r2SCAN run on Mo2GeB [P63/mmc] finished: unscreened intraband plasma energy = 4.75 eV, smallest eigenvalue of the unscreened plasma frequency tensor = 4.58 eV, ħω of the lowest plasmon = 21.82 eV, localized surface plasmon resonance quality factor −ε_1/ε_2 at 633 nm = 0.02, solar absorptivity of the opaque material = 47 %, visible light transmittance of a 10 nm film = 28 %
r2SCAN run on Ca2Zn3Ga5 [Ibam] finished: unscreened intraband plasma energy = 5.06 eV, smallest eigenvalue of the unscreened plasma frequency tensor = 4.54 eV, ħω of the lowest plasmon = 13.16 eV, localized surface plasmon resonance quality factor −ε_1/ε_2 at 633 nm = 0.05, solar absorptivity of the opaque material = 39 %, visible light transmittance of a 10 nm film = 18 %